Calculated properties

Compound  Space group  Theory  Result
Ti2Co  Fd-3m, cubic  r2SCAN  cell volume V (Z = 32) 1402 Å³
Zr2MnOs3  R-3m, rhombohedral  r2SCAN  conventional cell volume (hexagonal axes, Z = 3) 296.6 Å³; volume per atom 16.48 Å³
Ru2SiO6  P-421m  r2SCAN  cell volume 694.1 Å³; number of formula units Z 8; volume per atom 9.640 Å³
HgMg2S2Te  P3m1  revTPSS  unit-cell volume (Z = 2) 325.5 Å³
PbSrTi2O6  Fm-3m, cubic  r2SCAN  unit cell volume 484.5 Å³; number of atoms in the cell 40
RbHgAlF6  P312, trigonal  r2SCAN+rVV10  unit-cell volume (Z = 1) 153.8 Å³
Th2OsSn  P4/mmm  r2SCAN+rVV10  cell volume V (Z = 1) 99.88 Å³
LaAg2Bi2  Cmcm  r2SCAN+rVV10  cell volume V (Z = 4) 516.8 Å³
γ′-TaCo3  -  r2SCAN  cell volume (Z = 1) 47.40 Å³; volume per atom 11.85 Å³
Mg2Zn3O5  Imm2, orthorhombic  MACE-MPA-0 (machine-learned potential)  cell volume 245.9 Å³; number of formula units Z 2
Cd2Hg2SeTe3  P3m1  PBEsol  volume of the conventional unit cell (8 atoms) 263.3 Å³; volume per atom 32.91 Å³
ZnPb2  I4/mcm, tetragonal  PBE  unit cell volume 317.5 Å³; number of formula units Z 4